Simulation summary

formula & symmetry & method & result \\
\hline
cobalt(II,III) oxide & Fd-3m & RPBE & volume of the unit cell (Z = 8) 548.2 Å³ \\
SiGe & Pmm2 & DFT (PBE) & unit cell volume 176.7 Å³; number of atoms in the cell 8 \\